Calculated properties

SCAN+rVV10 run on CdTl2GeS4 [#121] finished: unit-cell volume (Z = 2) = 391.7 Å³, volume per atom = 24.48 Å³
HSEsol run on Al31Ge16SbTe16 [P2] finished: unit-cell volume = 1692 Å³, number of atoms in the cell = 64
MEAM (force field) run on Ni4Pd [#12] finished: unit-cell volume (10 atoms) = 118.3 Å³
DFT (r2SCAN) run on Lu2Pb2O7 [Fd-3m] finished: unit-cell volume = 1177 Å³, number of formula units Z = 8
vdW-DF3-opt2 run on Pd(IO3)2 [Pbca] finished: unit-cell volume (Z = 4) = 517.0 Å³
DFT (r2SCAN) run on Nb5Ru [Cmmm] finished: unit-cell volume (Z = 2) = 205.5 Å³
DFT (r2SCAN) run on SnSb [P6/mmm] finished: unit-cell volume = 56.30 Å³, number of atoms in the cell = 2
DFT (r2SCAN) run on PaFe2P2 [I4/mmm] finished: unit-cell volume (10 atoms) = 136.5 Å³
DFT (r2SCAN) run on Ca2BN2F [#62] finished: unit-cell volume = 332.2 Å³, number of formula units Z = 4
DFT (r2SCAN) run on ZnLi2SiS4 [#31] finished: unit-cell volume (16 atoms) = 308.7 Å³
MACE-MPA-0+D3(BJ) (machine-learned potential) run on AgP2SbSe6 [#5] finished: unit-cell volume = 503.6 Å³, number of formula units Z = 2
PET-OMAD-S (machine-learned potential) run on tetragonal indium monotelluride finished: unit-cell volume = 489.2 Å³, number of atoms in the cell = 16
DFT (r2SCAN) run on NdNiGe2 [Cmcm] finished: unit-cell volume = 296.6 Å³, number of formula units Z = 4
HSE12s run on AgGePSe [#160] finished: unit-cell volume (hexagonal axes, Z = 3) = 275.4 Å³
DFT (r2SCAN) run on Mg3Pd3AgZn2 [P-62m] finished: unit-cell volume = 140.9 Å³, number of formula units Z = 1, volume per atom = 15.66 Å³
DFT (r2SCAN) run on La2GeMoO8 [#82] finished: unit-cell volume (Z = 2) = 327.7 Å³
SG4 run on GaNiLu2 [#123] finished: unit-cell volume = 75.98 Å³, number of atoms in the cell = 4, volume per atom = 18.99 Å³
DFT (PBE) run on InB2AlP4 [#38] finished: unit-cell volume = 546.7 Å³, number of atoms in the cell = 32, volume per atom = 17.09 Å³
DFT (r2SCAN) run on Bi4Au3AgO8 [#44] finished: unit-cell volume = 576.8 Å³, number of atoms in the cell = 32
DFT (PBE) run on thortveitite-type cadmium pyroarsenate finished: unit-cell volume (Z = 2) = 317.2 Å³
DFT (r2SCAN) run on SnPd2Ca [#123] finished: unit-cell volume (Z = 1) = 76.34 Å³, volume per atom = 19.09 Å³
DFT (r2SCAN) run on Ga5Mo [#182] finished: unit-cell volume (12 atoms) = 186.8 Å³
LAK run on W10O29 [P2/m] finished: unit-cell volume (Z = 2) = 1096 Å³
r2SCAN+U run on Pt3NiO6 [#65] finished: unit-cell volume = 223.2 Å³, number of formula units Z = 2, volume per atom = 11.16 Å³
DFT (PBEsol) run on Al4Ag [#139] finished: unit-cell volume (Z = 2) = 162.1 Å³
SevenNet-0 (machine-learned potential) run on Sn3Au5Ni4 [#156] (remark: doubtful: it relaxed to a cell whose proportions differ from the given one's by over 8%) finished: unit-cell volume = 208.0 Å³, number of atoms in the cell = 12
r2SCAN+rVV10 run on rubidium hexafluoroarsenate [#166] finished: unit-cell volume (hexagonal axes, 24 atoms) = 353.3 Å³
DFT (r2SCAN) run on Be2WC2 [#194] finished: unit-cell volume (Z = 4) = 162.0 Å³, volume per atom = 8.100 Å³
PET-MAD-S 1.6+D3(BJ) (machine-learned potential) run on AuBiCl4 [C2/m] finished: unit-cell volume = 332.0 Å³, number of formula units Z = 2
DFT (PBE) run on Nb2Si [#164] finished: unit-cell volume = 53.68 Å³, number of atoms in the cell = 3, volume per atom = 17.89 Å³
BLYP run on AlPd2Y [#194] finished: unit-cell volume = 159.2 Å³, number of atoms in the cell = 8
DFT (r2SCAN) run on InScK2O4 [#10] finished: unit-cell volume (8 atoms) = 112.7 Å³